| crystal | symmetry | system | functional | remark | result |
|---|---|---|---|---|---|
| Ba2PtZrO6 | Fm-3m | p-type transport | r²SCAN + SOC | - | Seebeck coefficient at 300 K (doping 1e+18 per cm³) 701 μV/K; Seebeck coefficient at 300 K (doping 1e+19 per cm³) 503 μV/K; Seebeck coefficient at 300 K (doping 1e+20 per cm³) 307 μV/K; Seebeck coefficient at 300 K (doping 1e+21 per cm³) 132 μV/K |
| BaSr2O3 | Immm | strontium vacancy defect | r²SCAN with HSE06 band edges | further charges may be stable | zero phonon line (electron capture at charge -1) 3.04 eV; relaxation energy (electron capture at charge -1) 0.79 eV; mean phonon energy (electron capture at charge -1) 36 meV; lower bound on the Huang Rhys factor (electron capture at charge -1) 21.9; classical barrier to nonradiative capture (electron capture at charge -1) 1.59 eV; emission peak if radiative (electron capture at charge -1) 2.24 eV |
| K2MgSn2S6 | C2/m | at 600 K | r²SCAN+rVV10 | - | lattice thermal conductivity 1.2 W/(m K); isotopically pure lattice thermal conductivity 1.2 W/(m K); lattice thermal conductivity in 100 nm grains 1.0 W/(m K); lattice thermal diffusivity 0.72 mm²/s; isochoric heat capacity 1.65 MJ/(m³ K); heat capacity weighted anharmonic linewidth percent of frequency 5.8 |
| Cr(BF4)2(10-1) surface | C2/c | terminated by F over F and B, from the bulk band edges | HSE06 hybrid DFT | - | surface electron affinity 3.84 eV |
| LiAgIn2S4 | I-4 | - | r2SCAN meta-GGA | - | nearest neighbours (Li–S) 2.45 Å; nearest neighbours (In–S) 2.47 Å; nearest neighbours (Ag–S) 2.56 Å |
| Pt2Cu5 | C2/c | - | r2SCAN meta-GGA | - | plasma frequency 5.11 eV; rms Fermi velocity 6.41 ×10⁵ m/s; resistivity times mean free path 12.7 ×10⁻¹⁶ Ω m²; lowest plasma frequency 4.37 eV; highest plasma frequency 5.86 eV; resistivity times mean free path along best axis 10.2 ×10⁻¹⁶ Ω m² |
| tetragonal BaO2 | I4/mmm | +1.5% uniaxial strain along [110] | DFT (PBEsol) | - | lowest optical phonon at the zone centre (negative if imaginary) 125.7 cm⁻¹ |
| Pb2CuO2F2 | I4/mmm | using the Ba2CuO2F2 cell parameters | DFT-LDA | - | calculated band gap 0.00 eV |
| HfO(CO3) | P-1 | - | r²SCAN+rVV10 | - | volume 10.6 Å³/atom |
| Ca2Bi | I4/mmm | - | r²SCAN+rVV10 | - | field gradient Vzz (Bi) -8.42 ×10²¹ V/m²; field gradient's asymmetry (Bi) 0.00; quadrupole coupling size (Bi) 85.9 MHz; highest NQR line (Bi) 14.3 MHz |
| Cd3GeO5 | P4/nmm | - | r2SCAN meta-GGA | - | energy of formation -1.48 eV/atom |
| Ge2SbAsSe2 | P3m1 | - | r2SCAN meta-GGA | - | shear modulus 17 GPa; Young's modulus 42 GPa |
| EuAuIn | Pnma | - | r2SCAN meta-GGA | - | permittivity at 633 nm (ε1) -4.4; permittivity at 633 nm (ε2) 16 |
| Pb3As2Te2S4 | R-3m | - | r²SCAN+rVV10 shifted to the HSE06 gap | - | refractive index at long wavelengths 4.55; electronic permittivity 20.7; refractive index at 589 nm 5.91; birefringence at long wavelengths 0.253; birefringence at 589 nm 0.466; onset of direct absorption at 1 per μm 0.84 eV |
| CsScP2Se3S4 | C2 | - | r²SCAN+rVV10 | - | electron density of states mass 0.97 m_e; effective density of conduction states at 300 K 2.4e+19 per cm³; distance to the next conduction band 0.42 eV; hole mass 2.8 m_e; hole density of states mass 3.2 m_e; effective density of valence states at 300 K 1.4e+20 per cm³ |
| Cu2GeSeS2 | Imm2 | - | r2SCAN meta-GGA | - | sunlight absorbed by an opaque piece 69 %; daylight through a 10 nm film 54 %; width of hyperbolic range 0.00 eV; mean interband ε2 from 800 to 2500 nm 4.6 |
| Sc2CuZn(110) surface | Fm-3m | - | r²SCAN+rVV10 | - | work function 3.83 eV |
| Sc5AsTe5 | C2/m | - | r²SCAN+rVV10 | - | field gradient Vzz (As) 5.63 ×10²¹ V/m²; field gradient's asymmetry (As) 0.27; quadrupole coupling size (As) 42.3 MHz; highest NQR line (As) 21.4 MHz |
| LaZn3P3 | P63/m | - | r²SCAN shifted to the HSE06 gap | - | refractive index at 589 nm (across c) 3.49; refractive index at 589 nm (along c) 3.96 |
| NdNiC2 | Amm2 | - | r2SCAN meta-GGA | - | reflectance (450 nm) 36 %; reflectance (550 nm) 36 %; reflectance (633 nm) 40 %; reflectance (650 nm) 41 % |
| Zr2Ti3Ir | R-3m | - | HSE06 hybrid DFT | - | lowest optical phonon at the zone centre (negative if imaginary) 104.8 cm⁻¹ |
| BaSrCu2O4 | Amm2 | - | r²SCAN shifted to the HSE06 gap | - | refractive index at long wavelengths 2.20; electronic permittivity 4.83; refractive index at 589 nm 2.37; birefringence at long wavelengths 0.832; birefringence at 589 nm 1.156; onset of direct absorption at 1 per μm 3.25 eV |
| UNi5Al2 | I4/mmm | - | MACE-MPA-0 (machine-learned potential) | - | elastic constant C44 49.75 GPa; Poisson's ratio (Hill average) 0.384; longitudinal speed of sound in a polycrystal 4.686 km/s; transverse speed of sound in a polycrystal 2.031 km/s; elastic Debye temperature 289.8 K |
| Sc5HfC4 | C2/m | - | r2SCAN meta-GGA | - | mass that the first step takes up as Mg 5.4 % |